Simulation summary

r2SCAN+D4 run on triclinic BiAuF8 (space group P-1) finished: formation energy = -1.6 eV per atom
DFT-HSE06 run on rhombohedral silver tantalate (AgTaO3) (space group R-3c) finished: formation energy = -2.1 eV per atom
DFT-r2SCAN run on KNbO2 (space group P63/mmc) finished: formation energy = -2.3 eV per atom
r2SCAN+rVV10 run on monoclinic RbNi2P2 (space group C2/m) finished: formation energy = -0.6 eV per atom